Calculated properties

wurtzite-stannite Cu2CdSiS4 / PBE0 / unit cell volume (16 atoms) 311.2 Å³
IrPdSi2 [Pmn21] / r²SCAN / unit cell volume 116.0 Å³ / number of formula units Z 2
CaInAlF6 [P312] / PBEsol / unit cell volume (9 atoms) 150.4 Å³
anti-Ruddlesden-Popper Sr4P2O / r²SCAN / unit-cell volume 369.2 Å³ / number of atoms in the cell 14
orthorhombic Li2MgNi2CuAs3 [Amm2, #38] / r²SCAN / volume of the unit cell (18 atoms) 259.0 Å³
cubic CuVO3 [Im-3, #204] / r²SCAN / unit-cell volume 376.0 Å³ / number of atoms in the cell 40
monoclinic Ac3Zn2Si4 [C2/m, #12] / r2SCAN+rVV10 / unit-cell volume (18 atoms) 427.0 Å³
tetragonal MgZr3Bi2 [P4/nmm, #129] / r2SCAN+rVV10 / volume of the conventional unit cell 287.4 Å³ / number of atoms in the cell 12
In4NAs3 [Pmm2] / rMS-RPBEl / unit cell volume (8 atoms) 202.1 Å³ / volume per atom 25.26 Å³
HgF2 [Fm-3m] / r²SCAN / volume of the conventional unit cell (12 atoms) 172.0 Å³
orthorhombic BaHf2SnSe2S4 [Pmn21, #31] / r2SCAN+rVV10 / volume of the unit cell (Z = 2) 486.2 Å³
trigonal strontium metatantalate (SrTa2O6) [P-31m, #162] / MACE-MPA-0 (machine-learned potential) / volume of the conventional unit cell (9 atoms) 133.8 Å³ / volume per atom 14.87 Å³
rhombohedral InAlPSb [R3m, #160] / r²SCAN / volume of the conventional unit cell (hexagonal axes, 12 atoms) 329.8 Å³
monoclinic ordered Mg0.8Cd0.2S [C2/m, #12] / PBE / volume of the conventional unit cell (20 atoms) 370.0 Å³ / volume per atom 18.50 Å³
rhombohedral Sc2Al3BN6 [R3, #146] / PBEsol / unit cell volume (hexagonal axes, 36 atoms) 380.9 Å³
trigonal FeCoCu [P3m1, #156] / SevenNet-l3i5 (machine-learned potential) / cell volume V (Z = 1) 33.42 Å³ / volume per atom 11.14 Å³